Simulation summary

Calculations on mobile holes (h⁺) in WMoS4 [Cmm2, no. 35] with r²SCAN + SOC (remark: The undoped crystal's own electrons and holes change the coefficient by 10 μV/K or more up to 10¹⁸ per cm³ at 900 K, and the second set's often at heavier doping and lower temperature too. Those values hang on the gap, and on giving electrons and holes the same relaxation time. r2SCAN usually makes a gap too narrow. HSE06 gives these bands a gap of 1.49 eV) yield a Seebeck coefficient at 300 K (doping 1e+18 per cm³) of 459 μV/K, a Seebeck coefficient at 300 K (doping 1e+19 per cm³) of 265 μV/K, a Seebeck coefficient at 300 K (doping 1e+20 per cm³) of 100 μV/K and a Seebeck coefficient at 300 K (doping 1e+21 per cm³) of 26 μV/K.
Calculations on YV3O9 [C2221, no. 20] with DD-r²SCANH with spin-orbit coupling yield an excess of the least direct gap over the band gap by DD-r2SCANH of 0.14 eV.
Calculations on RbYIn2I6 [R3, no. 146] with PET-MAD-S 1.6 (machine-learned potential) yield an energy of formation of -1.34 eV/atom.
Calculations on the Si_{N} defect in C6H4Ag2N8 [Pna21, no. 33] (Wyckoff site 4a, x = 0.15, y = 0.28, z = 0.47) with r²SCAN+rVV10 with HSE06 band edges yield a unpaired electrons (charge +1) of 0.00, a unpaired electrons (charge 0) of 1 and a unpaired electrons (charge -1) of 0.00.